LaScTeO6 (P-31c), at 300 K | DFT (r2SCAN) | size of cubic forces relative to harmonic forces in per cent for classical thermal motion 14 | Γ_4ph as a percentage of Γ_total for heat-carrying phonons 4 | 100 × κC/(κP + κC) 5
InNbOCl4 (C2, No. 5) | r2SCAN+rVV10 | mean In Bader volume 26.9 Å3 | mean Nb Bader volume 10.4 Å3 | mean O Bader volume 14.6 Å3 | mean Cl Bader volume 28.3 Å3
PuAlSiH (P-6m2) | DFT (r2SCAN) | net magnetization 0.00 μB/atom
C6H6LiNO4 (P2_1/c, No. 14) | r2SCAN+rVV10 | E_exf 28.8 meV/Å^2 | exfoliation energy E_exf 31 meV/atom | ionisation energy I of the free-standing layer 6.28 eV | electron affinity EEA of the free-standing monolayer 3.25 eV | single-layer thickness (outermost atoms, center to center) 7.99 angstrom
Sc5Ga2Si (I4/mcm, No. 140) | DFT (r2SCAN) | net magnetization 0.12 μB/atom
Tl2PdF3I (Amm2, No. 38) | DFT (r2SCAN) (remark: doubtful) | hole conductivity effective mass (directional harmonic mean) 0.845 m0
Mg6Zn3HgS2Te8 (Cm, No. 8), (100) in-plane biaxial strain of -1% | DFT-PBEsol | strain-induced change in total energy 1.369 meV/atom | mean in-plane stress σ∥ (positive = tensile) -0.748 GPa
TlCr3S5 (C2/m, No. 12) | DFT (r2SCAN) | net magnetization 0.00 μB/atom
LaAgAuIn (F-43m, No. 216) | DFT (r2SCAN) | closest Ag–In contact distance 3.11 angstrom | closest Au–In contact distance 3.11 angstrom | closest La–Ag contact distance 3.11 angstrom
ScHf2NbC4 (P2/m, No. 10) | DFT (r2SCAN) | ε′(633 nm) 4.2 | Im(ε) at 633 nm 16
IrF5 (C2/c, No. 15) | r2SCAN+rVV10 | closest Ir–F contact distance 1.85 angstrom
RhPt3 (Fmmm, No. 69) | hybrid DFT (HSE06) | electronic density of states near the Fermi level (within about 0.4 eV) 1.165 states/eV per atom